First-principles data

delafossite CuScO2 (R-3m), Sc on Cu's site | r2SCAN with HSE06 band edges | transition level above valence band (-1/-2) 3.17 eV | transition level below conduction band (-1/-2) 0.43 eV
Mn2CuGa (I4/mmm) | r2SCAN meta-GGA | density 7.39 g/cm³ | cohesive energy 3.44 eV/atom | states at Fermi level 0.401 per eV per atom
PdAlCrO$_{6}$ (P4$_{2}$nm) | r2SCAN meta-GGA | energy above hull 51 meV/atom | cohesive energy 4.90 eV/atom | density 5.44 g/cm³
Tl3UCl6 (P21/c) | r2SCAN+U | volume 33.4 Å³ per atom
RhPt$_{12}$Sb$_{3}$ (P4/mmm) | r2SCAN meta-GGA | states at the Fermi level 0.64 per eV per atom
VTaSi (P4/nmm) | optB88-vdW | formation energy -0.13 eV per atom
NaSm$_{3}$GeS$_{7}$ (P6$_{3}$), evaluated at temperature T = 300 K | r2SCAN meta-GGA | median free path (heat carriers) 44 nm | median speed (heat carriers) 2.6 km/s | median lifetime (heat carriers) 15 ps
Ca$_{2}$Ru$_{12}$P$_{7}$ (P-6) | r2SCAN meta-GGA | interband ε2 (3 eV) 15 | interband ε2 (5 eV) 8.5
Ba$_{4}$Ti$_{6}$O$_{13}$N (I4/mmm) | r2SCAN meta-GGA | bulk modulus 154 GPa
Ti3W3Al2C4 (P3m1), +1.6% uniaxial strain along [0001], other dimensions held | r2SCAN meta-GGA | calculated band gap 0.00 eV
InCu$_{5}$Sn$_{2}$ (Amm2) | optB86b-vdW | calculated band gap 0.00 eV
Sr$_{4}$AuGa (P4/mmm) | HSE06 hybrid DFT | volume 37.6 Å³ per atom